DFT results

compound; symmetry; method; result
SnNBr; P4/nmm; rVV10+U; "conventional cell volume 125.0 Å³; number of formula units Z 2"
Ge2Te3; C2; vdW-DF-cx; "unit cell volume 647.8 Å³; number of atoms in the cell 20"
SnZrO₄; P2₁/c; GGA-PBE; "conventional cell volume 139.6 Å³; number of atoms in the cell 12"
Mo₂NiO₇; P2₁; GGA-PBE; volume of the unit cell (Z = 2) 347.0 Å³
In11S16; P-4m2; r²SCAN; "volume of the unit cell 649.1 Å³; number of atoms in the cell 27"
TcRh3; P-3m1; r²SCAN; unit-cell volume (Z = 2) 110.7 Å³
MoHfS₂TeSe; Imm2; r²SCAN; "conventional cell volume 561.5 Å³; number of formula units Z 4; volume per atom 23.39 Å³"
Sc3InGa2N6; P3m1; PET-OMAD-S (machine-learned potential); "cell volume 129.7 Å³; number of atoms in the cell 12"
NiPtSi₄; R3̄m; GGA-PBEsol; unit cell volume (hexagonal axes, 18 atoms) 262.1 Å³
Sc2HfAlC; P4/mmm; r2SCAN+SOC; "unit cell volume (5 atoms) 89.30 Å³; volume per atom 17.86 Å³"
ScAl2B3N6; P31m; MACE-MPA-0 (machine-learned potential); unit cell volume (12 atoms) 106.1 Å³
Mg₂SbN₃; C2/c; revM06; "volume of the unit cell 299.0 Å³; number of atoms in the cell 24; volume per atom 12.46 Å³"
NaCl-type niobium carbide; -; GGA-PBE; "volume of the unit cell 90.09 Å³; number of atoms in the cell 8"
TiSnO4; I41/amd; LDA; "unit cell volume 281.2 Å³; number of atoms in the cell 24"
Au₂ScMg; Fm3̄m; GGA-PBEsol; "volume of the unit cell 288.3 Å³; number of atoms in the cell 16"
TlKH₂Br₄; I422; GGA-PBEsol; "volume of the conventional unit cell 430.1 Å³; number of atoms in the cell 16"